Cs2PaTe3O12 (R-3m) was studied in DFT (r2SCAN), where its plasma frequency ωp equals 1.99 eV, its root mean square (RMS) electron velocity on the Fermi surface equals 5.45 ×10⁵ m/s, its electrical resistivity times electron MFP equals 67.3 ×10⁻¹⁶ Ω m², its smallest principal plasma frequency equals 0.37 eV, its largest intraband plasma frequency equals 2.42 eV and its ρ0λ along the best axis equals 45.4 ×10⁻¹⁶ Ω m².
Within DFT (r2SCAN), AlGe (Cmc21) is found to have a plasma frequency ωp of 5.40 eV, a root mean square (RMS) electron velocity on the Fermi surface of 13.2 ×10⁵ m/s, an electrical resistivity times electron MFP of 25.3 ×10⁻¹⁶ Ω m², a smallest principal plasma frequency of 1.56 eV, a largest intraband plasma frequency of 9.06 eV and a ρ0λ along the best axis of 9.53 ×10⁻¹⁶ Ω m².
Within DFT (r2SCAN), Sr3Pd4Sn4 (Immm) is found to have a plasma frequency ωp of 3.85 eV, a root mean square (RMS) electron velocity on the Fermi surface of 5.77 ×10⁵ m/s, an electrical resistivity times electron MFP of 20.2 ×10⁻¹⁶ Ω m², a smallest principal plasma frequency of 2.38 eV, a largest intraband plasma frequency of 4.71 eV and a ρ0λ along the best axis of 13.9 ×10⁻¹⁶ Ω m².
Within DFT (r2SCAN), CeCo4B (P6/mmm) is found to have a plasma frequency ωp of 2.95 eV, a root mean square (RMS) electron velocity on the Fermi surface of 2.30 ×10⁵ m/s, an electrical resistivity times electron MFP of 17.0 ×10⁻¹⁶ Ω m², a smallest principal plasma frequency of 2.35 eV, a largest intraband plasma frequency of 3.88 eV and a ρ0λ along the best axis of 13.6 ×10⁻¹⁶ Ω m².
Within r2SCAN+rVV10, NbPtSe4 (Cm) is found to have a plasma frequency ωp of 2.13 eV, a root mean square (RMS) electron velocity on the Fermi surface of 2.46 ×10⁵ m/s, an electrical resistivity times electron MFP of 28.4 ×10⁻¹⁶ Ω m², a smallest principal plasma frequency of 1.07 eV, a largest intraband plasma frequency of 2.72 eV and a ρ0λ along the best axis of 18.5 ×10⁻¹⁶ Ω m².
Hf2ZrNiIr2Al3 (Amm2) was studied in DFT (r2SCAN), where its plasma frequency ωp equals 3.67 eV, its root mean square (RMS) electron velocity on the Fermi surface equals 4.41 ×10⁵ m/s, its electrical resistivity times electron MFP equals 18.3 ×10⁻¹⁶ Ω m², its smallest principal plasma frequency equals 1.79 eV, its largest intraband plasma frequency equals 5.82 eV and its ρ0λ along the best axis equals 7.72 ×10⁻¹⁶ Ω m².
Y2Ir3Zn (R-3m) was studied in DFT (r2SCAN), where its plasma frequency ωp equals 3.70 eV, its root mean square (RMS) electron velocity on the Fermi surface equals 3.86 ×10⁵ m/s, its electrical resistivity times electron MFP equals 14.7 ×10⁻¹⁶ Ω m², its smallest principal plasma frequency equals 3.51 eV, its largest intraband plasma frequency equals 4.07 eV and its ρ0λ along the best axis equals 13.9 ×10⁻¹⁶ Ω m².
Within r2SCAN+rVV10, CaMgBi (I4/mmm) is found to have a plasma frequency ωp of 1.96 eV, a root mean square (RMS) electron velocity on the Fermi surface of 4.77 ×10⁵ m/s, an electrical resistivity times electron MFP of 62.9 ×10⁻¹⁶ Ω m², a smallest principal plasma frequency of 1.85 eV, a largest intraband plasma frequency of 2.17 eV and a ρ0λ along the best axis of 53.9 ×10⁻¹⁶ Ω m².
RuIr2Te6 (C2/m) was studied in DFT (r2SCAN), where its plasma frequency ωp equals 0.92 eV, its root mean square (RMS) electron velocity on the Fermi surface equals 2.48 ×10⁵ m/s, its electrical resistivity times electron MFP equals 152 ×10⁻¹⁶ Ω m², its smallest principal plasma frequency equals 0.59 eV, its largest intraband plasma frequency equals 1.18 eV and its ρ0λ along the best axis equals 96.3 ×10⁻¹⁶ Ω m².
Within r2SCAN+rVV10, BiNb3Te3 (P63/m) is found to have a plasma frequency ωp of 1.17 eV, a root mean square (RMS) electron velocity on the Fermi surface of 1.97 ×10⁵ m/s, an electrical resistivity times electron MFP of 78.8 ×10⁻¹⁶ Ω m², a smallest principal plasma frequency of 0.92 eV, a largest intraband plasma frequency of 1.57 eV and a ρ0λ along the best axis of 46.5 ×10⁻¹⁶ Ω m².
ScMg3Zn8 (P3m1) was studied in DFT (r2SCAN), where its plasma frequency ωp equals 4.32 eV, its root mean square (RMS) electron velocity on the Fermi surface equals 6.19 ×10⁵ m/s, its electrical resistivity times electron MFP equals 17.1 ×10⁻¹⁶ Ω m², its smallest principal plasma frequency equals 3.97 eV, its largest intraband plasma frequency equals 4.49 eV and its ρ0λ along the best axis equals 16.2 ×10⁻¹⁶ Ω m².
Within r2SCAN+rVV10, Ga4BiSb2Te (I-42m) is found to have a plasma frequency ωp of 3.48 eV, a root mean square (RMS) electron velocity on the Fermi surface of 6.40 ×10⁵ m/s, an electrical resistivity times electron MFP of 28.6 ×10⁻¹⁶ Ω m², a smallest principal plasma frequency of 3.08 eV, a largest intraband plasma frequency of 3.67 eV and a ρ0λ along the best axis of 26.9 ×10⁻¹⁶ Ω m².